First-principles data

With r²SCAN, we obtain for monoclinic Sr2Ca2Mg2P2BiSb (No. 8) a min. optical phonon freq. at Γ (imag. as negative) of 48.15 cm^-1.
Calculations on rhombohedral Ni3ZnY2 (No. 166) with r²SCAN yield a formation energy per atom of -0.36 eV atom⁻¹.
Calculations on the 99Ru Mössbauer spectrum of hexagonal RuCaB (No. 187) with r²SCAN yield an isomer shift at Ru nuclei with respect to a metallic Ru absorber of 0.10 mm/s, a Ru quadrupole coupling constant of 0.48 mm/s, a Vzz(Ru) of 6.22 ×10²¹ V/m² and an asymmetry parameter of the electric field gradient at Ru of 0.00.
Calculations on PrTm3S6 (P21/m) with r²SCAN yield a static dielectric constant ε0 of 15.3.